TiNbSiC (P-3m1) was studied in PBEsol, where its volume of the conventional unit cell equals 105.0 Å³, its number of formula units Z equals 2 and its volume per atom equals 13.13 Å³.
hexagonal Ca₃BAsO₃ (No. 194) was studied in r²SCAN, where its unit cell volume (16 atoms) equals 269.9 Å³.
Within HSE12+SOC, Hf2Nb2In (I4/mmm) is found to have a unit cell volume of 203.4 Å³, a number of atoms in the cell of 10 and a volume per atom of 20.34 Å³.
Within r2SCAN+U, trigonal TaMn₂Sr₃O₉ (No. 164) is found to have a unit cell volume (15 atoms) of 179.7 Å³.
Within optB86b-vdW, α-GeSe is found to have a volume of the conventional unit cell of 189.4 Å³, a number of formula units Z of 4 and a volume per atom of 23.68 Å³.
rhombohedral PbMg₅SSe₅ (No. 146) was studied in HSE06, where its unit-cell volume (hexagonal axes, 36 atoms) equals 983.8 Å³ and its volume per atom equals 27.33 Å³.
Within PET-OMAD-S (machine-learned potential), cubic Pb₃P₄ (No. 215) is found to have a unit-cell volume of 180.6 Å³ and a number of formula units Z of 1.
Within r²SCAN, orthorhombic Pd₃Sr₂P₃ (No. 71) is found to have a unit cell volume of 611.8 Å³, a number of atoms in the cell of 32 and a volume per atom of 19.12 Å³.
orthorhombic Nb₃TiP₄ (No. 25) was studied in PBEsol, where its volume of the unit cell equals 118.1 Å³ and its number of formula units Z equals 1.
Within MACE-MPA-0 (machine-learned potential), BaSrSn3O8 (Cm) is found to have a cell volume V of 418.5 Å³ and a number of formula units Z of 2.
Within EAM (force field), FePd2Co2Pt4 (Cm) is found to have a cell volume V (18 atoms) of 243.8 Å³ and a volume per atom of 13.55 Å³.
RhSn2 (Fm-3m) was studied in r²SCAN, where its volume of the unit cell (Z = 4) equals 255.6 Å³ and its volume per atom equals 21.30 Å³.
Within PET-OMAD-S (machine-learned potential), rhombohedral CoAuO₂ (No. 166) is found to have a unit-cell volume (hexagonal axes, Z = 3) of 128.9 Å³.
cubic Mn₃Si (No. 221) was studied in PBEsol, where its unit cell volume equals 44.30 Å³ and its number of atoms in the cell equals 4.
Within vdW-DF-cx, zircon-type YAsO4 (I41/amd) is found to have a volume of the conventional unit cell (24 atoms) of 313.7 Å³.
alpha-MgH₂ was studied in optB86b-vdW, where its volume of the conventional unit cell equals 61.02 Å³ and its number of formula units Z equals 2.